Ba3SrRe2N6 in P-3m1 by r2SCAN -> electrons per atom (filled shells, Ba 5p) 6.0, band centre from the valence band top (filled shells, Ba 5p) -12.47 eV, electrons per atom (filled shells, Re 5d) 4.7, band centre from the valence band top (filled shells, Re 5d) -3.13 eV, electrons per atom (filled shells, N 2p) 4.3, band centre from the valence band top (filled shells, N 2p) -2.30 eV
Ge3As2Te6 in R3m by r2SCAN+rVV10 -> electrons per atom (filled shells, As 4p) 3.1, band centre from the Fermi level (filled shells, As 4p) -4.37 eV, electrons per atom (filled shells, Te 5s) 1.8, band centre from the Fermi level (filled shells, Te 5s) -11.58 eV, electrons per atom (filled shells, Te 5p) 4.0, band centre from the Fermi level (filled shells, Te 5p) -3.27 eV
Ba6RhPdIn in P312 by r2SCAN -> electrons per atom (filled shells, In 5s) 1.8, band centre from the Fermi level (filled shells, In 5s) -5.07 eV, electrons per atom (filled shells, In 5p) 3.1, band centre from the Fermi level (filled shells, In 5p) -0.79 eV
Ba2In6Sn3 in P-62m by r2SCAN -> electrons per atom (filled shells, Ba 5p) 6.0, band centre from the Fermi level (filled shells, Ba 5p) -14.35 eV, electrons per atom (filled shells, In 5s) 1.3, band centre from the Fermi level (filled shells, In 5s) -5.23 eV, electrons per atom (filled shells, In 5p) 1.9, band centre from the Fermi level (filled shells, In 5p) -3.50 eV
Rh7Sn in Fm-3m by r2SCAN -> electrons per atom (filled shells, Rh 4d) 8.2, band centre from the Fermi level (filled shells, Rh 4d) -2.84 eV, electrons per atom (filled shells, Sn 5s) 1.2, band centre from the Fermi level (filled shells, Sn 5s) -8.91 eV, electrons per atom (filled shells, Sn 5p) 2.6, band centre from the Fermi level (filled shells, Sn 5p) -4.61 eV
Ba6Pt2HI3 in C2/m by r2SCAN+rVV10 -> electrons per atom (filled shells, Ba 5p) 6.0, band centre from the Fermi level (filled shells, Ba 5p) -14.45 eV, electrons per atom (filled shells, Pt 5d) 9.5, band centre from the Fermi level (filled shells, Pt 5d) -3.15 eV, electrons per atom (filled shells, H 1s) 1.6, band centre from the Fermi level (filled shells, H 1s) -4.03 eV
Hf4Rh7Sn6 in Im-3m by r2SCAN -> electrons per atom (filled shells, Hf 5d) 2.9, band centre from the Fermi level (filled shells, Hf 5d) -2.97 eV, electrons per atom (filled shells, Rh 4d) 8.4, band centre from the Fermi level (filled shells, Rh 4d) -3.04 eV, electrons per atom (filled shells, Sn 5s) 1.3, band centre from the Fermi level (filled shells, Sn 5s) -8.67 eV
LaTiTaO6 in C2 by r2SCAN -> electrons per atom (filled shells, La 5d) 1.0, band centre from the valence band top (filled shells, La 5d) -2.56 eV, electrons per atom (filled shells, La 4f) 0.2, band centre from the valence band top (filled shells, La 4f) -1.56 eV, electrons per atom (filled shells, Ti 3d) 1.9, band centre from the valence band top (filled shells, Ti 3d) -2.84 eV
La4GdSe5 in R-3m by r2SCAN+rVV10 -> electrons per atom (filled shells, Se 4p) 4.4, band centre from the Fermi level (filled shells, Se 4p) -4.55 eV
Zn2Ga4Al3 in P3m1 by r2SCAN -> electrons per atom (filled shells, Zn 3d) 10, band centre from the Fermi level (filled shells, Zn 3d) -7.77 eV, electrons per atom (filled shells, Ga 4s) 1.2, band centre from the Fermi level (filled shells, Ga 4s) -5.40 eV, electrons per atom (filled shells, Ga 4p) 2.0, band centre from the Fermi level (filled shells, Ga 4p) -4.50 eV
LaMgAgIn in F-43m by r2SCAN -> electrons per atom (filled shells, In 5s) 1.3, band centre from the Fermi level (filled shells, In 5s) -5.58 eV, electrons per atom (filled shells, In 5p) 2.6, band centre from the Fermi level (filled shells, In 5p) -1.87 eV
Ti4Mo3Rh in Pmmm by r2SCAN -> electrons per atom (filled shells, Ti 3d) 2.8, band centre from the Fermi level (filled shells, Ti 3d) -1.62 eV, electrons per atom (filled shells, Mo 4d) 5.5, band centre from the Fermi level (filled shells, Mo 4d) -1.72 eV, electrons per atom (filled shells, Rh 4d) 8.3, band centre from the Fermi level (filled shells, Rh 4d) -3.16 eV
PbIn2Br6 in R3 by r2SCAN+rVV10 -> electrons per atom (filled shells, Pb 6s) 2.0, band centre from the valence band top (filled shells, Pb 6s) -7.28 eV, electrons per atom (filled shells, Pb 6p) 1.3, electrons per atom (filled shells, In 5s) 1.4, band centre from the valence band top (filled shells, In 5s) -3.21 eV, electrons per atom (filled shells, In 5p) 1.2
Y2Co2Al in Immm by r2SCAN -> electrons per atom (filled shells, Y 4d) 2.1, band centre from the Fermi level (filled shells, Y 4d) -2.05 eV, electrons per atom (filled shells, Co 3d) 7.8, band centre from the Fermi level (filled shells, Co 3d) -2.13 eV, electrons per atom (filled shells, Al 3p) 2.6, band centre from the Fermi level (filled shells, Al 3p) -2.40 eV
Ca3Sn2 in P43212 by r2SCAN -> electrons per atom (filled shells, Sn 5s) 1.7, band centre from the valence band top (filled shells, Sn 5s) -7.03 eV, electrons per atom (filled shells, Sn 5p) 4.0, band centre from the valence band top (filled shells, Sn 5p) -1.68 eV
LaHf2Ni9 in R-3m by r2SCAN -> electrons per atom (filled shells, La 5d) 2.7, band centre from the Fermi level (filled shells, La 5d) -2.85 eV, electrons per atom (filled shells, La 4f) 0.3, band centre from the Fermi level (filled shells, La 4f) -1.82 eV, electrons per atom (filled shells, Hf 5d) 3.1, band centre from the Fermi level (filled shells, Hf 5d) -2.92 eV